With a calculation of effective masses (r²SCAN on HSE06's structure, without spin-orbit coupling), we obtain for Ge4 S1 Te3 (R3m) a smallest principal effective mass of holes of 0.195 m_0, a m_h* along the heaviest direction of 0.365 m_0, an energy separation between the highest and second-highest valence bands at the VBM k-point of 0.51 eV and an average effective mass of the heavier carrier of 0.38 m_0.
Calculations on Cd1 Mg1 Te3 Zn1 (P3m1) with PBEsol+D3(BJ) yield a conduction-band effective mass of 0.09 m_0.
Calculations on Cr1 O4 Ru1 (I4₁md) with r²SCAN yield a maximum local moment m_max of 2.04 μB, a μ_0M_s of 0.43 T, a magnitude of the spin polarisation P at the Fermi energy of 56 % and an energy of the lowest non-ferromagnetic order relative to the ferromagnetic state of -29.7 meV per magnetic atom.
Calculations on Cs1 Hg4 P3 (P4/mmm) with r²SCAN+rVV10 yield a D_calc of 8.25 g/cm3, a decomposition energy ΔE_d (compound minus competing phases) of 296 meV per atom, a cohesion energy of 1.74 eV per atom and an electronic DOS g(E_F) of 0.20 per eV per atom.